Calculated properties

Task: estimate the DFT-PBE result for NbCrSi (P-62m).
Answer: volume of the conventional unit cell 126.6 Å³ and number of atoms in the cell 9

Task: estimate the SevenNet-l3i5 (machine-learned potential) result for Co3Pt3NiSn intermetallic (Amm2, No. 38).
Answer: volume of the conventional unit cell (16 atoms) 226.3 Å³

Q: What does MACE-MPA-0 (machine-learned potential) give for Pt3Co7 (Amm2)?
A: The volume of the conventional unit cell is 251.0 Å³ and the number of atoms in the cell is 20.

Task: estimate the r²SCAN+U result for lithium gadolinium tungsten oxide (LiGdW2O8) (P2/c, No. 13).
Answer: volume of the conventional unit cell (Z = 2) 296.6 Å³